DFT results

Ba2TeSe2 (I4/mmm)
functional: r2SCAN+rVV10
n-type DOS effective mass: 0.78 m0
CB effective density of states at 300 K: 1.7e+19 cm⁻³
ΔE to next CB: 0.00 eV
hole effective mass: 0.69 m0
hole density-of-states effective mass: 2.8 m0
N_v at 300 K: 1.2e+20 cm⁻³

intermetallic Ba₂Au₃Zn₂ (Cmcm, no. 63)
functional: r²SCAN
C_abs/V of a small sphere in water (400–700 nm): 30 μm²/μm³
C_abs/V of a small sphere in water (700–1350 nm): 5.5 μm²/μm³

intermetallic Au₂AgGa₂ (P3̄m1, no. 164)
functional: GGA-PBEsol
cell volume per atom: 18.3 Å³ per atom

LaNiGe₂ (lanthanum nickel germanide) (Cmcm, no. 63), (131) face, terminated by Ni over Ge
functional: r²SCAN
surface energy σ: 1.09 J/m²

intermetallic CaLa₃Zn₂ (Pmc2₁, no. 26)
functional: r²SCAN
width of the photon-energy range with hyperbolic dispersion: 0.00 eV
average interband ε₂ between 800 and 2500 nm: 43

CoSnZr (I4/mcm, no. 140), substitutionally disordered alloy
functional: r²SCAN
energy of mixing: -182.3 meV atom⁻¹
enthalpic interaction parameter: -1.094 eV per shared site
volumetric mass density: 8.19 g/cm³
volume in excess of the Vegard's law prediction: -1.1 %

iseite (Mn₂Mo₃O₈)
functional: GGA-PBEsol
formation energy from the elements: -1.84 eV per atom

BaBe₂(AsO₄)₂ (P3̄m1, no. 164)
functional: HSE
computed direct band gap: 5.96 eV
computed E_g (with SOC): 5.96 eV

InF (indium fluoride) (Pbcm, no. 57)
functional: HSE
computed bandgap energy: 0.91 eV

intermetallic Mn₂Pd₄InPb (R3̄m, no. 166)
functional: GGA-PBEsol
single-crystal elastic constant C13: 97.71 GPa
single-crystal elastic constant C33: 211.5 GPa
single-crystal elastic constant C44: 27.05 GPa
maximum local spin moment: 3.985 Bohr magnetons
ν_H: 0.408
v_L (polycrystal): 3.998 km/s

Ba4Sb2SiSe11 (Cmc21), (010) surface, ending in Se over Se, from the bulk band edges
functional: HSE
E_vac − E_CBM: 3.48 eV

TlRe₃Se₄Cl₂ (P1̄, no. 2), evaluated at temperature T = 600 K
functional: r2SCAN+rVV10
phonon thermal conductivity along the a axis: 0.46 W m-1 K-1
b-axis lattice thermal conductivity: 0.26 W m-1 K-1
lattice part of the thermal conductivity along c: 0.28 W m-1 K-1

Ag2Zr(SeO3)2F2 (Cmce), F vacancy, site 8f at 0 0.15 0.39
functional: r2SCAN with HSE06 band edges
(+1/−1) level relative to the valence band maximum: 2.48 eV
(+1/−1) level's depth below the conduction band minimum: 1.27 eV

K₂WO₄ (potassium tungsten oxide) (C2/m, no. 12)
functional: HSE06+D3
formation energy from the elements: -2.21 eV per atom
expt.: formation enthalpy -1510.3 kJ/mol

Pt₂PoO₄ (I4₁/a, no. 88)
functional: r²SCAN
minimum platinum–oxygen bond distance d_min: 2.04 Å
minimum polonium–oxygen bond distance d_min: 2.37 Å

potassium fluoride (100) deposited on AlGaN₂(100) [wurtzite (11-20)]
functional: r2SCAN+rVV10 with HSE06 band edges
band offset VBM(film) − VBM(substrate): -6.31 eV
band offset CBM(film) − CBM(substrate): -2.30 eV

intermetallic InBi (Fm3̄m, no. 225), spin-restricted
functional: r2SCAN+rVV10
volumetric mass density: 8.94 g/cm³
cohesive energy: 2.58 eV per atom
density of states at the Fermi energy: 0.612 per eV per atom

BaTm2S4 (Pnma)
functional: r²SCAN
incompressibility: 68 GPa

BaCa7 (Fm-3m)
functional: r²SCAN
computed bandgap energy: 0.00 eV

HfCo₂P₂ (hafnium cobalt phosphide) (I4/mmm, no. 139)
functional: r2SCAN with spin–orbit coupling
μ_orb of Co (spins ∥ c): 0.029 Bohr magnetons

AlF₃ (aluminum fluoride) (Pm3̄m, no. 221), free holes
functional: HSE06 with spin–orbit coupling
S at carrier concentration 1e+18 cm⁻³ and T = 300 K: 796 μV K⁻¹
S at carrier concentration 1e+19 cm⁻³ and T = 300 K: 598 μV K⁻¹
S at carrier concentration 1e+20 cm⁻³ and T = 300 K: 400 μV K⁻¹
S at carrier concentration 1e+21 cm⁻³ and T = 300 K: 203 μV K⁻¹

intermetallic ScMgInSn (Pmmm, no. 47)
functional: r²SCAN
44 component of the elastic stiffness tensor in Voigt notation: 37.3 GPa
55 component of the elastic stiffness tensor in Voigt notation: 23.3 GPa
66 component of the elastic stiffness tensor in Voigt notation: 27.1 GPa

CaNiP₄O₁₂ (C2/c, no. 15)
functional: r2SCAN+U
⟨q_Bader⟩(Ca): 1.68 e
⟨q_Bader⟩(Ni): 1.47 e
⟨q_Bader⟩(P): 3.88 e
⟨q_Bader⟩(O): -1.56 e

BaAg2Sb2 (P4/nmm)
functional: r2SCAN+rVV10
electric field gradient (EFG) V_zz at barium nuclei: 2.71 ×10²¹ V/m²
EFG asymmetry (Ba): 0.00
Ba quadrupolar coupling constant C_Q (absolute value): 15.5 MHz
maximum barium nuclear quadrupole resonance (NQR) frequency: 7.73 MHz

Pt₃PdCoNiGe₆ (Pm, no. 6)
functional: r²SCAN
formation energy from the elements: -0.24 eV per atom

U2RuC2 (I4/mmm)
functional: r²SCAN
average interband ε₂ between 800 and 2500 nm: 40

HfSnO4 (I41/a)
functional: HSE
computed direct band gap: 4.87 eV
computed E_g (with SOC): 4.86 eV
computed smallest direct gap including spin–orbit coupling (SOC): 4.86 eV

rock-salt CaS (Fm-3m)
functional: r²SCAN
heat capacity per unit mass at 300 K: 0.649 J g⁻¹ K⁻¹

BeZn₂SSe₂ (Imm2, no. 44)
functional: HSE
cell volume per atom: 19.9 Å³ per atom

YCuPH (P4/nmm, no. 129)
functional: r²SCAN
imaginary part of the interband dielectric function at 3 eV: 11
imaginary part of the interband dielectric function at 5 eV: 7.5

intermetallic MnFe₃ (P6̄m2, no. 187)
functional: r²SCAN
unscreened free-carrier plasma energy ħω_p: 6.23 eV
smallest principal value of unscreened ħω_p: 6.06 eV
−ε′/ε″ (633 nm): 0.08
percentage of solar radiation absorbed by an opaque slab: 37 %
daylight transmittance of a 10 nm film: 24 %

intermetallic MnFeCoGa (Pmmm, no. 47)
functional: r²SCAN
electric field gradient (EFG) V_zz at manganese nuclei: -4.35 ×10²¹ V/m²
EFG asymmetry (Mn): 0.31
Mn quadrupolar coupling constant C_Q (absolute value): 34.7 MHz
maximum manganese nuclear quadrupole resonance (NQR) frequency: 10.2 MHz
electric field gradient (EFG) V_zz at iron nuclei: -7.48 ×10²¹ V/m²
EFG asymmetry (Fe): 0.66